Calculated properties

monoclinic Ca2CrVO7 [Cm, No. 8] by r²SCAN+U shifted to the HSE06 gap -> calculated excess of the optical onset over the energy gap 1.44 eV, optical absorption edge at 10 μm⁻¹ (direct transitions only) 4.02 eV, α_dir(589 nm) 0.00 per μm, limiting efficiency of a 0.5-micrometre-thick solar cell based on the direct absorption spectrum 4.3 %
monoclinic Ag2MgSiSe3S [Cm, No. 8] by r²SCAN shifted to the HSE06 gap -> calculated excess of the optical onset over the energy gap 0.19 eV, optical absorption edge at 10 μm⁻¹ (direct transitions only) 3.44 eV, α_dir(589 nm) 1.1 per μm, limiting efficiency of a 0.5-micrometre-thick solar cell based on the direct absorption spectrum 18.3 %
tetragonal Ag2CdSiS4 [I-42m, No. 121] by r²SCAN shifted to the HSE06 gap -> calculated excess of the optical onset over the energy gap 0.21 eV, optical absorption edge at 10 μm⁻¹ (direct transitions only) 3.63 eV, α_dir(589 nm) 0.00 per μm, limiting efficiency of a 0.5-micrometre-thick solar cell based on the direct absorption spectrum 13.7 %
triclinic Li3V5O10 [P-1, No. 2] by r²SCAN+U shifted to the HSE06 gap -> calculated excess of the optical onset over the energy gap 0.09 eV, optical absorption edge at 10 μm⁻¹ (direct transitions only) 2.69 eV, α_dir(589 nm) 0.00 per μm, limiting efficiency of a 0.5-micrometre-thick solar cell based on the direct absorption spectrum 13.1 %
Rb2NaTiBr6 [C2/m] by r²SCAN+U+rVV10 shifted to the HSE06 gap -> calculated excess of the optical onset over the energy gap 0.30 eV, optical absorption edge at 10 μm⁻¹ (direct transitions only) 3.95 eV, α_dir(589 nm) 0.00 per μm, limiting efficiency of a 0.5-micrometre-thick solar cell based on the direct absorption spectrum 2.1 %
monoclinic RbBiAuCl6 [C2, No. 5] by r²SCAN+rVV10 shifted to the HSE06 gap -> calculated excess of the optical onset over the energy gap 0.09 eV, optical absorption edge at 10 μm⁻¹ (direct transitions only) 4.38 eV, α_dir(589 nm) 0.00 per μm, limiting efficiency of a 0.5-micrometre-thick solar cell based on the direct absorption spectrum 6.0 %
beta-TeI [C2/m] by r²SCAN+rVV10 shifted to the HSE06 gap -> calculated excess of the optical onset over the energy gap 0.39 eV, optical absorption edge at 10 μm⁻¹ (direct transitions only) 2.02 eV, α_dir(589 nm) 15 per μm, limiting efficiency of a 0.5-micrometre-thick solar cell based on the direct absorption spectrum 20.9 %
monoclinic CsCuTe [C2/m, No. 12] by r²SCAN+rVV10 shifted to the HSE06 gap -> calculated excess of the optical onset over the energy gap 0.61 eV, optical absorption edge at 10 μm⁻¹ (direct transitions only) 2.79 eV, α_dir(589 nm) 0.81 per μm, limiting efficiency of a 0.5-micrometre-thick solar cell based on the direct absorption spectrum 18.9 %
Rb2CdO2 [Pbcn] by r²SCAN shifted to the HSE06 gap -> calculated excess of the optical onset over the energy gap 0.11 eV, optical absorption edge at 10 μm⁻¹ (direct transitions only) 3.71 eV, α_dir(589 nm) 0.00 per μm, limiting efficiency of a 0.5-micrometre-thick solar cell based on the direct absorption spectrum 7.2 %
trigonal YHfIrO6 [P-31c, No. 163] by r²SCAN shifted to the HSE06 gap -> calculated excess of the optical onset over the energy gap 0.02 eV, optical absorption edge at 10 μm⁻¹ (direct transitions only) 1.54 eV, limiting efficiency of a 0.5-micrometre-thick solar cell based on the direct absorption spectrum 30.4 %
monoclinic PbThTe3 [P21/m, No. 11] by r²SCAN+rVV10 shifted to the HSE06 gap -> calculated excess of the optical onset over the energy gap 0.17 eV, optical absorption edge at 10 μm⁻¹ (direct transitions only) 2.04 eV, α_dir(589 nm) 12 per μm, limiting efficiency of a 0.5-micrometre-thick solar cell based on the direct absorption spectrum 28.5 %
monoclinic Ba3Al2N4 [C2/c, No. 15] by r²SCAN shifted to the HSE06 gap -> calculated excess of the optical onset over the energy gap 0.23 eV, optical absorption edge at 10 μm⁻¹ (direct transitions only) 2.84 eV, α_dir(589 nm) 0.00 per μm, limiting efficiency of a 0.5-micrometre-thick solar cell based on the direct absorption spectrum 11.7 %